r²SCAN gives CoPd2 [Immm] a cell volume V (Z = 2) of 83.50 Å³ and a volume per atom of 13.92 Å³.
GGA-PBEsol predicts that Hf2ZrPd4As4 [I-42m] has a volume of the unit cell (22 atoms) of 433.9 Å³ and a volume per atom of 19.72 Å³.
r²SCAN predicts that Ca2MgNAs [P4/mmm] has a cell volume V of 95.79 Å³ and a number of atoms in the cell of 5.
PET-OMat-S (machine-learned potential) gives Sn3C5 [P-43m] a conventional cell volume of 105.0 Å³, a number of atoms in the cell of 8 and a volume per atom of 13.12 Å³.
r²SCAN predicts that TiFeH3 [Cmcm] has a volume of the unit cell (20 atoms) of 138.6 Å³ and a volume per atom of 6.930 Å³.
r2SCAN+rVV10 gives Ba2AgBi [Fm-3m] a volume of the conventional unit cell (Z = 4) of 582.9 Å³ and a volume per atom of 36.43 Å³.
PET-OMat-S (machine-learned potential) predicts that Pb4SnSe4Te [Cm] has a unit cell volume of 612.6 Å³ and a number of atoms in the cell of 20.
r2SCAN+rVV10 predicts that CoGaSe3 [P21] has a unit cell volume (Z = 8) of 893.2 Å³.
r2SCAN+U gives NaAlSiO4 [P-3] a unit cell volume (Z = 2) of 168.4 Å³.
PET-OMat-S (machine-learned potential) gives Co2Pt2Cu3 [C2/m] a unit cell volume (14 atoms) of 180.2 Å³.
r2SCAN+rVV10 gives KPaSe4 [Cmme] a cell volume (Z = 4) of 672.2 Å³.
GGA-PBEsol gives WCrB [Immm] a cell volume V (12 atoms) of 128.1 Å³.
GGA-PBE gives FePtPd [P3m1] (remark: not the ground state) a cell volume of 43.62 Å³ and a number of formula units Z of 1.
r²SCAN gives ScGa6As7 [R3m] a unit cell volume (hexagonal axes) of 988.3 Å³ and a number of formula units Z of 3.
mBEEF predicts that Y2C electride [R-3m] has a volume of the unit cell (hexagonal axes, 9 atoms) of 209.0 Å³ and a volume per atom of 23.22 Å³.
GGA-PBEsol predicts that ScRh2Al [Fm-3m] has a volume of the conventional unit cell (16 atoms) of 232.8 Å³.
PBE0 gives Al2Mo3O12 [P21/c] a volume of the conventional unit cell (Z = 8) of 2089 Å³ and a volume per atom of 15.36 Å³.
rev-vdW-DF2 predicts that AsSBr [P6_3mc] has a conventional cell volume (Z = 2) of 146.3 Å³.
r²SCAN predicts that Cs2Ag3ZrF12 [R-3m] has a unit cell volume (hexagonal axes) of 1044 Å³ and a number of formula units Z of 3.
r2SCAN+rVV10 predicts that Zn2CrS4 [Pnnm] has a unit-cell volume of 252.3 Å³ and a number of formula units Z of 2.
GGA-PBEsol gives YRuAl2 [Cmcm] a cell volume (Z = 4) of 294.6 Å³.
SevenNet-l3i5 (machine-learned potential) gives cubic Pt3Al a cell volume of 60.40 Å³, a number of formula units Z of 1 and a volume per atom of 15.10 Å³.
GGA-PBEsol gives CaLi2SiSTe3 [Cm] a unit-cell volume of 402.3 Å³ and a number of formula units Z of 2.
GGA-PBEsol predicts that ScInGa2O6 [R3] has a volume of the unit cell (hexagonal axes) of 325.4 Å³ and a number of atoms in the cell of 30.